DFT results

[r2SCAN] YCu2Ga2 (space group P4/nmm): distance to the convex hull = 1 meV atom⁻¹, energy of cohesion = 4.00 eV atom⁻¹, electronic DOS g(E_F) = 0.45 per eV per atom, band-structure Sommerfeld coefficient γ_band = 5.35 mJ/(mol K²), mass per unit volume = 7.03 g cm⁻³
[r2SCAN] GeV7 (space group I4/mmm): distance to the convex hull = 55 meV atom⁻¹, energy of cohesion = 4.72 eV atom⁻¹, electronic DOS g(E_F) = 0.89 per eV per atom, band-structure Sommerfeld coefficient γ_band = 16.80 mJ/(mol K²), mass per unit volume = 6.60 g cm⁻³
[r2SCAN] Mg2Zn6Zr (space group P6/mmm): distance to the convex hull = 83 meV atom⁻¹, energy of cohesion = 2.16 eV atom⁻¹, electronic DOS g(E_F) = 0.48 per eV per atom, band-structure Sommerfeld coefficient γ_band = 10.17 mJ/(mol K²), mass per unit volume = 5.90 g cm⁻³
[r2SCAN] Li3MnNp3Se8 (space group R-3m): distance to the convex hull = 37 meV atom⁻¹, energy of cohesion = 4.27 eV atom⁻¹, electronic DOS g(E_F) = 0.42 per eV per atom, band-structure Sommerfeld coefficient γ_band = 15.0 mJ/(mol K²), mass per unit volume = 6.37 g cm⁻³, spin-orbit-corrected formation energy per atom = -1.496 eV atom⁻¹
[r2SCAN] BBiTi3 (space group Cmcm): distance to the convex hull = 88 meV atom⁻¹, energy of cohesion = 4.92 eV atom⁻¹, electronic DOS g(E_F) = 0.68 per eV per atom, band-structure Sommerfeld coefficient γ_band = 8.00 mJ/(mol K²), mass per unit volume = 7.23 g cm⁻³, spin-orbit-corrected formation energy per atom = -0.401 eV atom⁻¹
[r2SCAN] GaMg2Zn (space group P2_1/m): distance to the convex hull = 28 meV atom⁻¹, energy of cohesion = 2.07 eV atom⁻¹, electronic DOS g(E_F) = 0.27 per eV per atom, band-structure Sommerfeld coefficient γ_band = 2.52 mJ/(mol K²), mass per unit volume = 4.14 g cm⁻³
[r2SCAN] C2Sn3Y7 (space group I4/mmm): distance to the convex hull = 0.0 meV atom⁻¹, energy of cohesion = 5.30 eV atom⁻¹, electronic DOS g(E_F) = 0.37 per eV per atom, band-structure Sommerfeld coefficient γ_band = 10.4 mJ/(mol K²), mass per unit volume = 5.55 g cm⁻³, spin-orbit-corrected formation energy per atom = -0.816 eV atom⁻¹
[r2SCAN] B6Cr5 (space group Cmmm): distance to the convex hull = 13 meV atom⁻¹, energy of cohesion = 5.35 eV atom⁻¹, electronic DOS g(E_F) = 0.48 per eV per atom, band-structure Sommerfeld coefficient γ_band = 12.4 mJ/(mol K²), mass per unit volume = 6.04 g cm⁻³
[r2SCAN] AuNiPdSc (space group I-4m2): distance to the convex hull = 110 meV atom⁻¹, energy of cohesion = 4.65 eV atom⁻¹, electronic DOS g(E_F) = 0.37 per eV per atom, band-structure Sommerfeld coefficient γ_band = 3.48 mJ/(mol K²), mass per unit volume = 10.97 g cm⁻³, spin-orbit-corrected formation energy per atom = -0.610 eV atom⁻¹
[r2SCAN] AsLaPRu2 (space group I4mm): distance to the convex hull = 26 meV atom⁻¹, energy of cohesion = 5.57 eV atom⁻¹, electronic DOS g(E_F) = 0.50 per eV per atom, band-structure Sommerfeld coefficient γ_band = 5.90 mJ/(mol K²), mass per unit volume = 8.07 g cm⁻³
[r2SCAN] Ca8Pt3Au2 (space group Cmmm): distance to the convex hull = 61 meV atom⁻¹, energy of cohesion = 3.90 eV atom⁻¹, electronic DOS g(E_F) = 0.39 per eV per atom, band-structure Sommerfeld coefficient γ_band = 11.8 mJ/(mol K²), mass per unit volume = 6.15 g cm⁻³, spin-orbit-corrected formation energy per atom = -0.761 eV atom⁻¹
[r2SCAN+U] Co3O12Rh4 (space group Im-3): distance to the convex hull = 123 meV atom⁻¹, electronic DOS g(E_F) = 0.25 per eV per atom, band-structure Sommerfeld coefficient γ_band = 11.2 mJ/(mol K²), mass per unit volume = 6.55 g cm⁻³
[r2SCAN] PaSn4Ti6 (space group R-3m): distance to the convex hull = 0.0 meV atom⁻¹, energy of cohesion = 4.72 eV atom⁻¹, electronic DOS g(E_F) = 0.62 per eV per atom, band-structure Sommerfeld coefficient γ_band = 16.2 mJ/(mol K²), mass per unit volume = 7.42 g cm⁻³, spin-orbit-corrected formation energy per atom = -0.400 eV atom⁻¹
[r2SCAN] MgNiSc (space group I4mm): distance to the convex hull = 92 meV atom⁻¹, energy of cohesion = 3.69 eV atom⁻¹, electronic DOS g(E_F) = 0.56 per eV per atom, band-structure Sommerfeld coefficient γ_band = 3.96 mJ/(mol K²), mass per unit volume = 3.96 g cm⁻³
[r2SCAN] Ca3Ga2Pt4 (space group C2/m): distance to the convex hull = 64 meV atom⁻¹, energy of cohesion = 4.82 eV atom⁻¹, electronic DOS g(E_F) = 0.40 per eV per atom, band-structure Sommerfeld coefficient γ_band = 8.55 mJ/(mol K²), mass per unit volume = 9.16 g cm⁻³, spin-orbit-corrected formation energy per atom = -0.939 eV atom⁻¹
[r2SCAN] As2HfPd7 (space group I4/mmm): distance to the convex hull = 11 meV atom⁻¹, energy of cohesion = 4.66 eV atom⁻¹, electronic DOS g(E_F) = 0.46 per eV per atom, band-structure Sommerfeld coefficient γ_band = 10.9 mJ/(mol K²), mass per unit volume = 10.86 g cm⁻³, spin-orbit-corrected formation energy per atom = -0.577 eV atom⁻¹